Calculated properties

compound  space group  system  theory  lattice contribution to the thermal conductivity [W/m·K]  lattice thermal conductivity without isotope scattering [W/m·K]  κ_lat (grain size 100 nm) [W/m·K]  lattice thermal diffusivity [mm²/s]  constant-volume heat capacity [MJ/(m³ K)]  anharmonic linewidth/frequency (heat-capacity-weighted, %)
AgCuCdSiS4  I-4  T/K = 300  r2SCAN  1.7  1.7  1.0  0.92  1.79  4.1